DFT results

Calculations on AuAgCaBa (Amm2) with r2SCAN yield a minimum silver–gold bond distance d_min of 2.89 Å, a minimum calcium–silver bond distance d_min of 3.18 Å and a minimum barium–gold bond distance d_min of 3.29 Å.
With r2SCAN+rVV10, we obtain for C15H13Cl3N3NdO (P-1) (remark: 4f levels left out) a formation energy relative to the convex hull of 191 meV per atom and a density of 2.06 g/cm3.
With HSEsol, we obtain for Sc2Rh4PbAl (P4/mmm) a bulk elastic modulus of 183 GPa.
With r2SCAN + SOC, we obtain for holes in Ca2GeO4 (Fddd) an absolute Seebeck coefficient S(T = 900 K) at doping level N = 1e+18 cm⁻³ of 807 uV/K, an absolute Seebeck coefficient S(T = 900 K) at doping level N = 1e+19 cm⁻³ of 608 uV/K, an absolute Seebeck coefficient S(T = 900 K) at doping level N = 1e+20 cm⁻³ of 410 uV/K and an absolute Seebeck coefficient S(T = 900 K) at doping level N = 1e+21 cm⁻³ of 215 uV/K.